First-principles data

Cu2ZnSnSeS3 (space group P1), (11-1) surface, ending in S over CuZn, from the bulk band edges; r²SCAN; CBM depth below vacuum 5.2 eV
AgHgPS4 (10-1) surface (space group Pc, no. 7), outermost layer a half-occupied layer of S, subsurface S and AgHgP, from the bulk band edges; HSE06; CBM depth below vacuum 4.6 eV
Ba5Er2Al2ZrO13 (10-10) surface (space group P6_3/mmc, no. 194), outermost layer Al2O (out of Ba3Er2Al2O3), subsurface a half-occupied layer of O, Ba3Er2O2 (out of Ba3Er2Al2O3) and 4 O, from the bulk band edges; HSE06 (remark: 4f levels left out); CBM depth below vacuum 1.2 eV
KZn4P3 (11-20) surface (space group R-3m, no. 166), d_slab = 10.0 Å; HSE06; CBM depth below vacuum 3.1 eV
Cu3Fe4V6O24 (01-1) surface (space group P1, no. 1), outermost layer O, subsurface a half-occupied layer of Cu2O2 and VO2, from the bulk band edges; HSE06; CBM depth below vacuum 4.7 eV
Cu2MgSiTe4 (space group I-42m), (001) surface, ending in half a plane of Cu over 2 Te, from the bulk band edges; r2SCAN+rVV10; CBM depth below vacuum 3.7 eV
CdZnS2 (110) surface (space group Pmc2_1, no. 26), outermost layer CdZnS2, subsurface CdZnS2, from the bulk band edges; HSE06; CBM depth below vacuum 4.0 eV
RbVO3 (rubidium metavanadate) (space group Pbcm, no. 57), (010) slab, d_slab = 11.3 Å; mBEEF; CBM depth below vacuum 3.4 eV
CsClF (110) surface (space group I4/mmm, no. 139), d_slab = 12.0 Å; HISS; CBM depth below vacuum 2.0 eV
LaZnAsO (space group R-3m), (10-14) surface, ending in ZnO over LaAs, from the bulk band edges; r²SCAN; CBM depth below vacuum 2.6 eV
pyrite-type iron ditelluride (001) surface, d_slab = 9.3 Å; LDA; CBM depth below vacuum 4.6 eV
rock-salt strontium oxide (210) surface, outermost layer a half-occupied layer of SrO, subsurface SrO, from the bulk band edges; HSE06; CBM depth below vacuum -0.3 eV; vs experimental value: SrO (Fm-3m): surface electron affinity 1 eV